[DFT-PBEsol] InFe2S2 in I4/mmm: volume of the conventional unit cell = 164.3 Å³, number of formula units Z = 2
[r2SCAN+rVV10] monoclinic VInO4 in C2/m: volume of the conventional unit cell (48 atoms) = 657.6 Å³, volume per atom = 13.70 Å³